Formula & Symmetry & Method & DOS at E_F [per eV per atom] \\
\hline
FeIrAl2 & Fm-3m & r2SCAN & 0.57 \\
Sc2TiNiIr2Al3 & Amm2 & r2SCAN & 0.49 \\